{"formula": "Nb4MoSi3C8", "sg": "P3m1", "case": "biaxially strained by +1.6% in the (0001) plane", "xc": "DFT-PBEsol", "energy relative to the unstrained cell [meV/atom]": 6.624, "mean in-plane stress, positive in tension [GPa]": 5.471}
{"formula": "Sr2OI2", "sg": "Ibam", "case": "biaxially strained by -1% in the (100) plane", "xc": "SCAN+rVV10", "energy relative to the unstrained cell [meV/atom]": 0.945, "mean in-plane stress, positive in tension [GPa]": -0.458}
{"formula": "zinc(II) oxide", "case": "biaxially strained by -2.25% in the (10-10) plane", "xc": "r2SCAN+D4", "energy relative to the unstrained cell [meV/atom]": 6.751, "mean in-plane stress, positive in tension [GPa]": -4.040}
{"formula": "TaNO", "sg": "I41md", "case": "biaxially strained by +0.75% in the (001) plane", "xc": "PET-OMAD-S (machine-learned potential)", "energy relative to the unstrained cell [meV/atom]": 1.550, "mean in-plane stress, positive in tension [GPa]": 2.585}
{"formula": "ordered Mg0.5Cd0.25Zn0.25O", "sg": "Pm", "case": "+1.6% [100] uniaxial strain, lateral dimensions fixed", "xc": "PBEsol+D3", "energy relative to the unstrained cell [meV/atom]": 1.523, "uniaxial stress, positive in tension [GPa]": 2.350}
{"formula": "BeCdSe2", "sg": "P-4m2", "case": "biaxially strained by -0.5% in the (001) plane", "xc": "WC", "energy relative to the unstrained cell [meV/atom]": 0.280, "mean in-plane stress, positive in tension [GPa]": -0.389}
{"formula": "Fe5Al3", "sg": "Im-3m", "case": "+1% biaxial strain in the (001) plane", "xc": "DFT-PBEsol", "energy relative to the unstrained cell [meV/atom]": 2.101, "mean in-plane stress, positive in tension [GPa]": 3.035}
{"formula": "Ti3Co5Al4", "sg": "Pmm2", "case": "biaxially strained by +4.5% in the (010) plane", "xc": "EAM (force field)", "remark": "doubtful: it relaxed to a cell whose proportions differ from the given one's by over 8%", "energy relative to the unstrained cell [meV/atom]": 23.55, "mean in-plane stress, positive in tension [GPa]": 4.925}
{"formula": "chalcopyrite ZnGeSb2", "sg": "I-42d", "case": "biaxially strained by +3% in the (001) plane", "xc": "DFT-PBEsol", "energy relative to the unstrained cell [meV/atom]": 11.62, "mean in-plane stress, positive in tension [GPa]": 2.123}
{"formula": "Ag2CdGeSeTe3", "sg": "Cm", "case": "+2% strain applied along the [100] axis", "xc": "optB88-vdW", "energy relative to the unstrained cell [meV/atom]": 1.237, "uniaxial stress, positive in tension [GPa]": 0.630}
{"formula": "zinc-blende indium(III) nitride", "case": "biaxially strained by -3% in the (110) plane", "xc": "DFT-r2SCAN", "energy relative to the unstrained cell [meV/atom]": 21.91, "mean in-plane stress, positive in tension [GPa]": -7.477}
{"formula": "ordered W0.25Mo0.75S1.5Te0.5", "sg": "P3m1", "case": "biaxially strained by -1.2% in the (0001) plane", "xc": "r2SCAN+rVV10", "energy relative to the unstrained cell [meV/atom]": 4.612, "mean in-plane stress, positive in tension [GPa]": -3.170}
{"formula": "MgCdZn4O6", "sg": "P3", "case": "+3% biaxial strain in the (0001) plane", "xc": "MACE-MPA-0 (machine-learned potential)", "energy relative to the unstrained cell [meV/atom]": 11.90, "mean in-plane stress, positive in tension [GPa]": 4.728}
{"formula": "magnesium orthogermanate", "sg": "Imma", "case": "+2% [001] uniaxial strain, lateral dimensions fixed", "xc": "PET-OMat-S (machine-learned potential)", "energy relative to the unstrained cell [meV/atom]": 2.731, "uniaxial stress, positive in tension [GPa]": 4.015}
{"formula": "Ta2PtPd", "sg": "Cmmm", "case": "+1.5% biaxial strain parallel to (001), zero out-of-plane strain", "xc": "DFT-PBEsol", "remark": "doubtful", "energy relative to the unstrained cell [meV/atom]": 12.89}
{"formula": "CdZn2In2O6", "sg": "R3m", "case": "+3% biaxial strain parallel to (11-20), zero out-of-plane strain", "xc": "SevenNet-0 (machine-learned potential)", "energy relative to the unstrained cell [meV/atom]": 19.70, "mean in-plane stress, positive in tension [GPa]": 6.987}